{"formula": "TlGa₂Cl₇", "sg": "C2", "xc": "HSE", "computed band gap [eV]": 5.44}
{"formula": "Li₂VO₃", "sg": "C2/c", "xc": "r²SCAN+U", "remark": "the magnetic order is undecided", "largest atomic moment [μB]": 0.73, "magnetisation [T]": 0.19, "lead of parallel spins over the best other order [meV per magnetic atom]": 0.0}